Simulation summary

compound & symmetry & theory & result \\
\hline
NiTe$_{6}$O$_{13}$ & R$\bar{3}$, rhombohedral & r²SCAN+U & electron mass (in the ab plane) 4.4 m_e; electron mass (along c) 8.4 m_e \\
C4H6AgN3O3S & P-1 & r²SCAN+rVV10 & electron mass (at 5° from [1−10]) 0.92 m_e; electron mass (at 8° from [110]) 2.3 m_e; electron mass (at 6° from the normal to the ab plane) 11 m_e \\
C$_{2}$H$_{6}$CsF$_{2}$Ga & C2/c, monoclinic & r²SCAN+rVV10 & electron mass (at 27° from the normal to the ab plane) 0.49 m_e; electron mass (along b) 0.59 m_e; electron mass (at 8° from [10−1]) 0.62 m_e \\
LiBaGdS$_{3}$ & Cmcm, orthorhombic & DFT-r2SCAN & electron mass (along a) 0.36 m_e; electron mass (along b) 0.61 m_e; electron mass (along c) 0.85 m_e \\